- monoclinic C$_{14}$H$_{12}$F$_4$At$_2$N$_2$ (P2$_1$/c, #14): HSE06+D3 calculated smallest direct gap 4.154 eV
- trigonal AlGaBP$_3$ (P3m1, #156), at 4 GPa: LDA calculated smallest direct gap 1.181 eV